Calculated properties

Cs2AgPdBr5 (P4/mmm, #123) was studied in r2SCAN+rVV10 shifted to the HSE06 gap, where its index of refraction at 589 nm for light polarized perpendicular to the c-axis equals 2.70 and its n (E ∥ c, λ = 589 nm) equals 2.00. Si6GeCSn4 (C2, #5) ((001) plane strained biaxially by +1.2%) was studied in PET-MAD-S 1.6 (machine-learned potential), where its cell volume per atom equals 22.9 Å³ per atom. Within r²SCAN, SmSnF7 (P2_1/c, #14) is found to have an occupation n_2p per F atom of 5.6 and a band center ε_2p − E_VBM of occupied F states of -1.48 eV. Within r2SCAN+U, CoFe(PO4)2 (P1, #1) is found to have a μ_0M_s of 0.028 T. Within r²SCAN, NbV6Mo2 (C2/m, #12) is found to have a Drude plasma energy ħΩ_p of 5.10 eV, a vF,rms of 3.44 ×10⁵ m/s, a figure of merit ρ0λ of 7.12 ×10⁻¹⁶ Ω m², a lowest free-carrier plasma energy of 4.17 eV, a maximum plasma frequency of 6.39 eV and a resistivity scaling figure of merit ρλ for the best axis of 4.52 ×10⁻¹⁶ Ω m². Within r2SCAN with HSE06 band edges, magnesium substituting for holmium in HoCuS2 (Pnma, #62) (in the growth regime where the defect forms most readily) (remark: further charges may be stable) is found to have a formation energy for EF in the middle of the band gap of -0.02 eV. CsLiFe2Cl8 (C2/m, #12) was studied in r2SCAN+U+rVV10, where its E_hull equals 33 meV atom⁻¹ and its mass per unit volume equals 2.63 g/cc. Valence-band holes in SrMg2BiSb (P3m1, #156) was studied in HSE06 + spin-orbit coupling, where its largest ratio of power factor to scattering time at 300 K equals 3.8 ×10¹⁰ W/(m K² s), its largest ratio of power factor to scattering time at 600 K equals 12 ×10¹⁰ W/(m K² s) and its largest ratio of power factor to scattering time at 900 K equals 21 ×10¹⁰ W/(m K² s). Mo on Ga2AsSb(001) was studied in r²SCAN, where its energy per unit interface area equals 1.23 J m⁻². Within r²SCAN, PrScO3 (Pnma) is found to have an elastic modulus c11 of 274 GPa, an elastic modulus c12 of 112 GPa, an elastic modulus c13 of 129 GPa, an elastic modulus c22 of 269 GPa, an elastic modulus c23 of 115 GPa and an elastic modulus c33 of 292 GPa. Within r²SCAN, SrCrSeO6 (C2, #5) is found to have a rate of change of the band gap with pressure of -2.4 meV/GPa, a computed band gap volume deformation potential of 0.26 eV, a computed change in the smallest direct energy gap per unit volumetric strain of 0.28 eV, a d(log moment)/d(log volume) of 0.25 and a bulk modulus of 106 GPa. Within r²SCAN, Hf2Co2Zn3 (C2/m, #12) is found to have an electronic density of states at the Fermi level N(EF) of 0.50 per eV per atom.